{"formula": "NbIrSi", "sg": "Pnma, orthorhombic", "xc": "r2SCAN meta-GGA", "EFG Vzz (Nb) [×10²¹ V/m²]": -5.31, "EFG asymmetry parameter η at the Nb site": 0.20, "magnitude of CQ(Nb) [MHz]": 41.1, "highest-frequency Nb NQR line [MHz]": 6.83, "EFG Vzz (Si) [×10²¹ V/m²]": 0.80, "EFG asymmetry parameter η at the Si site": 0.47}
{"formula": "YSc2SnN", "sg": "P4/mmm", "xc": "r2SCAN meta-GGA", "EFG Vzz (Y) [×10²¹ V/m²]": -14.1, "EFG asymmetry parameter η at the Y site": 0.00, "EFG Vzz (Sc) [×10²¹ V/m²]": -8.35, "EFG asymmetry parameter η at the Sc site": 0.02, "magnitude of CQ(Sc) [MHz]": 44.4, "highest-frequency Sc NQR line [MHz]": 9.52}
{"formula": "MgFe4(PO4)4", "sg": "P-1, triclinic", "xc": "r²SCAN+U", "EFG Vzz (Mg) [×10²¹ V/m²]": -1.54, "EFG asymmetry parameter η at the Mg site": 0.87, "magnitude of CQ(Mg) [MHz]": 7.42, "highest-frequency Mg NQR line [MHz]": 2.00}
{"formula": "Mg5CuZn", "sg": "P4/mmm", "xc": "r2SCAN meta-GGA", "EFG Vzz (Cu) [×10²¹ V/m²]": 0.85, "EFG asymmetry parameter η at the Cu site": 0.00, "magnitude of CQ(Cu) [MHz]": 4.53, "highest-frequency Cu NQR line [MHz]": 2.26, "EFG Vzz (Zn) [×10²¹ V/m²]": -0.79, "EFG asymmetry parameter η at the Zn site": 0.00}
{"formula": "Y2OSe2", "sg": "Ibam, orthorhombic", "xc": "r2SCAN meta-GGA", "EFG Vzz (Se) [×10²¹ V/m²]": -2.64, "EFG asymmetry parameter η at the Se site": 0.77}
{"formula": "V2Co3Ir3", "sg": "Pmmm, orthorhombic", "xc": "r2SCAN meta-GGA", "EFG Vzz (V) [×10²¹ V/m²]": 1.04, "EFG asymmetry parameter η at the V site": 0.97, "magnitude of CQ(V) [MHz]": 1.31, "highest-frequency V NQR line [MHz]": 0.252}
{"formula": "La2Pd4AlSi3", "sg": "P-4m2, tetragonal", "xc": "r2SCAN meta-GGA", "EFG Vzz (La) [×10²¹ V/m²]": 5.38, "EFG asymmetry parameter η at the La site": 0.50, "magnitude of CQ(La) [MHz]": 26.8, "highest-frequency La NQR line [MHz]": 5.59, "EFG Vzz (Al) [×10²¹ V/m²]": -1.63, "EFG asymmetry parameter η at the Al site": 0.00}
{"formula": "ZnCrSnF6", "sg": "Cc, monoclinic", "xc": "r²SCAN+U", "EFG Vzz (Zn) [×10²¹ V/m²]": 5.78, "EFG asymmetry parameter η at the Zn site": 0.16, "magnitude of CQ(Zn) [MHz]": 17.1, "highest-frequency Zn NQR line [MHz]": 5.09, "EFG Vzz (Cr) [×10²¹ V/m²]": -1.07, "EFG asymmetry parameter η at the Cr site": 0.37}